DFT results

r2SCAN predicts that Nb12MoSn3 (Pmmm) has an abs. cross section per particle volume (small sphere in water, 400–700 nm) of 12 μm²/μm³ and an abs. cross section per particle volume (small sphere in water, 700–1350 nm) of 3.4 μm²/μm³.
r2SCAN gives La2MgIr3Sn4 (P-4m2) an abs. cross section per particle volume (small sphere in water, 400–700 nm) of 20 μm²/μm³ and an abs. cross section per particle volume (small sphere in water, 700–1350 nm) of 7.8 μm²/μm³.
r2SCAN gives HfZr2Rh (Cmcm) an abs. cross section per particle volume (small sphere in water, 400–700 nm) of 14 μm²/μm³ and an abs. cross section per particle volume (small sphere in water, 700–1350 nm) of 3.9 μm²/μm³.
r2SCAN gives La2InSi2 (P4/mbm) an abs. cross section per particle volume (small sphere in water, 400–700 nm) of 15 μm²/μm³ and an abs. cross section per particle volume (small sphere in water, 700–1350 nm) of 4.5 μm²/μm³.
r2SCAN predicts that Ag5In (C2/m) has an abs. cross section per particle volume (small sphere in water, 400–700 nm) of 25 μm²/μm³ and an abs. cross section per particle volume (small sphere in water, 700–1350 nm) of 1.2 μm²/μm³.
r2SCAN gives Y3IrPt2Zn3 (P-62m) an abs. cross section per particle volume (small sphere in water, 400–700 nm) of 19 μm²/μm³ and an abs. cross section per particle volume (small sphere in water, 700–1350 nm) of 4.9 μm²/μm³.
r2SCAN gives ZrCuZn (P63/mmc) an abs. cross section per particle volume (small sphere in water, 400–700 nm) of 15 μm²/μm³ and an abs. cross section per particle volume (small sphere in water, 700–1350 nm) of 3.9 μm²/μm³.
r2SCAN predicts that TiNb5Mo6 (Immm) has an abs. cross section per particle volume (small sphere in water, 400–700 nm) of 12 μm²/μm³ and an abs. cross section per particle volume (small sphere in water, 700–1350 nm) of 3.8 μm²/μm³.
r2SCAN predicts that Mg2InN (Cmcm) has an abs. cross section per particle volume (small sphere in water, 400–700 nm) of 15 μm²/μm³ and an abs. cross section per particle volume (small sphere in water, 700–1350 nm) of 3.3 μm²/μm³.
r2SCAN predicts that Pd8Sb2Se (C2/m) has an abs. cross section per particle volume (small sphere in water, 400–700 nm) of 20 μm²/μm³ and an abs. cross section per particle volume (small sphere in water, 700–1350 nm) of 5.8 μm²/μm³.
r2SCAN predicts that Y5Rh2Pt2 (Cmce) has an abs. cross section per particle volume (small sphere in water, 400–700 nm) of 15 μm²/μm³ and an abs. cross section per particle volume (small sphere in water, 700–1350 nm) of 4.7 μm²/μm³.
r2SCAN gives CaFe4P12 (Im-3) an abs. cross section per particle volume (small sphere in water, 400–700 nm) of 3.8 μm²/μm³ and an abs. cross section per particle volume (small sphere in water, 700–1350 nm) of 2.2 μm²/μm³.